Calculated properties

1. YGa2 in P6/mmm: DFT-HSE06 average DOS within approximately ±0.2 eV of the Fermi level 0.325 states/eV per atom, mean carrier speed at the Fermi energy 7.626 10⁵ m/s
2. Hf4ZrN4 in I4/m: rVV10 average DOS within approximately ±0.2 eV of the Fermi level 0.430 states/eV per atom
3. Ti3Mo2Cu in P4/mmm: DFT-PBEsol average DOS within approximately ±0.2 eV of the Fermi level 1.092 states/eV per atom, direction-averaged ω_p 5.058 eV, intraband plasma frequency ω_p (E ∥ ab) 5.493 eV, Drude ħω_p (c-axis component) 4.053 eV, direction-averaged ρλ 7.696 10⁻¹⁶ Ω m², resistivity–mean free path product in the basal plane 6.517 10⁻¹⁶ Ω m²
4. MgZrNi2 in Fm-3m, (110) surface plane, t_film = 4.4 Å: DFT-r2SCAN average DOS within approximately ±0.2 eV of the Fermi level 0.893 states/eV per atom
5. MnP-type nickel monosilicide in Pnma: HSEsol average DOS within approximately ±0.2 eV of the Fermi level 0.185 states/eV per atom
6. LaAu2Zn2 in I4/mmm: MS2 average DOS within approximately ±0.2 eV of the Fermi level 0.556 states/eV per atom
7. MgZr3N in Pmmm, -1.2% biaxial strain parallel to (100): DFT-PBEsol average DOS within approximately ±0.2 eV of the Fermi level 0.547 states/eV per atom, elastic strain energy 4.068 meV atom⁻¹, avg. in-plane stress (+ = tension) -3.060 GPa
8. Cd2PtAg in Pmmm, at the lattice parameters of Mg2PtAg: DFT-r2SCAN average DOS within approximately ±0.2 eV of the Fermi level 0.290 states/eV per atom, mean carrier speed at the Fermi energy 10.19 10⁵ m/s
9. VNbW2C2 in Pm, at the lattice parameters of TaNbW2C2: DFT-PBEsol average DOS within approximately ±0.2 eV of the Fermi level 0.453 states/eV per atom, direction-averaged ω_p 4.919 eV, direction-averaged ρλ 10.94 10⁻¹⁶ Ω m²
10. AgSb3 in R-3m: DFT (LDA) average DOS within approximately ±0.2 eV of the Fermi level 0.506 states/eV per atom, mean carrier speed at the Fermi energy 10.02 10⁵ m/s
11. Al4NP2Sb in P3m1, on the lattice of Ga4NP2Sb: DFT-HSE06 average DOS within approximately ±0.2 eV of the Fermi level 0.075 states/eV per atom
12. YScAgIn in F-43m: DFT-PBEsol average DOS within approximately ±0.2 eV of the Fermi level 0.970 states/eV per atom, mean carrier speed at the Fermi energy 2.188 10⁵ m/s, Voigt–Reuss–Hill shear modulus 29.94 GPa, Young's modulus (Voigt–Reuss–Hill average) 79.45 GPa, stiffness matrix element C11 101.5 GPa, stiffness matrix element C12 63.90 GPa
13. SnV2Te4 in C2/m: AM05 average DOS within approximately ±0.2 eV of the Fermi level 0.574 states/eV per atom
14. SnPbGe4 in Imm2, applied [010]–[100] shear of +4.5%: DFT-PBEsol average DOS within approximately ±0.2 eV of the Fermi level 0.183 states/eV per atom, elastic strain energy 3.061 meV atom⁻¹, tangential stress 0.785 GPa
15. ZrPtPdZn in Imm2: TPSS average DOS within approximately ±0.2 eV of the Fermi level 0.598 states/eV per atom, mean carrier speed at the Fermi energy 4.778 10⁵ m/s
16. AuPd2Sn2Sb in R-3m: r2SCAN+SOC (remark: doubtful) average DOS within approximately ±0.2 eV of the Fermi level 0.423 states/eV per atom
17. SrCa2Zn2 in I4/mmm, (100) surface plane, t_film = 9.8 Å: DFT-HSE06 average DOS within approximately ±0.2 eV of the Fermi level 0.716 states/eV per atom
18. Rb2UBr6 in Fm-3m: PBEsol+U (remark: doubtful) average DOS within approximately ±0.2 eV of the Fermi level 0.916 states/eV per atom, spin polarisation of the electronic states near the Fermi level 100 %
19. Co3Ni2Si5 in C2/m, at the lattice parameters of Co3Pt2Si5: DFT-r2SCAN average DOS within approximately ±0.2 eV of the Fermi level 0.478 states/eV per atom
20. Sc5Rh4Pd in P4/mmm: BEEF-vdW average DOS within approximately ±0.2 eV of the Fermi level 0.480 states/eV per atom
21. La3RhTe2 in I4/mmm, on the lattice of La3RhSe2: DFT-HSE06 average DOS within approximately ±0.2 eV of the Fermi level 0.551 states/eV per atom
22. Nb8Re in I4/mmm: DFT-PBEsol average DOS within approximately ±0.2 eV of the Fermi level 1.091 states/eV per atom, Voigt–Reuss–Hill shear modulus 38.94 GPa, Young's modulus (Voigt–Reuss–Hill average) 109.7 GPa, stiffness matrix element C11 292.3 GPa, stiffness matrix element C12 143.4 GPa, stiffness matrix element C13 159.8 GPa
23. RhPd4Zn5 in P4/mmm, uniaxial [001] strain of +3%: vdW-DF2 average DOS within approximately ±0.2 eV of the Fermi level 0.391 states/eV per atom, elastic strain energy 2.512 meV atom⁻¹, tension-positive uniaxial stress 1.103 GPa
24. Hf5GaN4 in I4/m, pressurized to 6 GPa: DFT-PBEsol average DOS within approximately ±0.2 eV of the Fermi level 0.304 states/eV per atom
25. ScCr2Ge2 in I4/mmm, -1.5% biaxial strain parallel to (001): HSEsol average DOS within approximately ±0.2 eV of the Fermi level 0.248 states/eV per atom, maximum spin magnetic moment on a single atom 3.432 μB, elastic strain energy 4.419 meV atom⁻¹, avg. in-plane stress (+ = tension) -2.902 GPa
26. Ru4CuAl5 in P4/mmm, (101) surface plane, t_film = 11.8 Å: BEEF-vdW average DOS within approximately ±0.2 eV of the Fermi level 0.660 states/eV per atom
27. Y4Zn3Ga in R-3m, pressurized to 2 GPa: DFT-PBEsol average DOS within approximately ±0.2 eV of the Fermi level 0.956 states/eV per atom
28. XA-type Fe2CoSi, +1.5% biaxial strain parallel to (001): SCAN+rVV10 average DOS within approximately ±0.2 eV of the Fermi level 0.370 states/eV per atom, mean carrier speed at the Fermi energy 4.308 10⁵ m/s, spin polarisation of the electronic states near the Fermi level 42.23 %, maximum spin magnetic moment on a single atom 2.779 μB, elastic strain energy 5.130 meV atom⁻¹, avg. in-plane stress (+ = tension) 4.701 GPa
29. BAl3Sb4 in R3m, pressurized to 1.5 GPa: DFT (LDA) average DOS within approximately ±0.2 eV of the Fermi level 0.033 states/eV per atom
30. Ti4Si2CN in P-3m1: DFT-PBEsol average DOS within approximately ±0.2 eV of the Fermi level 0.391 states/eV per atom, Voigt–Reuss–Hill shear modulus 126.3 GPa, Young's modulus (Voigt–Reuss–Hill average) 308.9 GPa, stiffness matrix element C11 316.4 GPa, stiffness matrix element C12 100.3 GPa, stiffness matrix element C13 123.7 GPa
31. Ga2AlN2As in P3m1: LDA (VWN) average DOS within approximately ±0.2 eV of the Fermi level 0.158 states/eV per atom
32. W2VC2Si in Amm2: DFT-r2SCAN average DOS within approximately ±0.2 eV of the Fermi level 0.495 states/eV per atom, direction-averaged ω_p 2.994 eV, direction-averaged ρλ 17.94 10⁻¹⁶ Ω m²